DFT results

| crystal | space group | case | method | remark | result |
|---|---|---|---|---|---|
| MgZn3S2Se2 | R3m | +1% uniaxial strain along [0001] | r²SCAN | - | static dielectric constant κ 8.5 |
| Zn<sub>3</sub>BeO<sub>4</sub> | Pmn2<sub>1</sub> | V<sub>O</sub> defect, Wyck. 4b, frac. coords. 0.22 0.68 0.6 | r2SCAN with HSE06 band edges | further charges may be stable | 300 K emission peak width (FWHM) for capture of a CBM electron by the +1 charge state 0.61 eV |
| Er<sub>3</sub>FeSi<sub>3</sub>(010) surface | C2/m | terminated by Er<sub>3</sub>FeSi<sub>3</sub> over Er<sub>3</sub>FeSi<sub>3</sub> | r²SCAN | 4f moments left out | local moment on the iron atoms nearest the surface 2.58 Bohr magnetons |
| ZrFeP | P4/nmm | - | r²SCAN | - | ε<sub>2</sub> at 3 eV excluding the intraband (Drude) term 14; ε<sub>2</sub> at 5 eV excluding the intraband (Drude) term 8.6 |